Simulation summary

Within r2SCAN+rVV10, CoTaTe2 (P3m1) is found to have a quadrupole coupling size (Ta) of 803 MHz and a highest NQR line (Ta) of 172 MHz.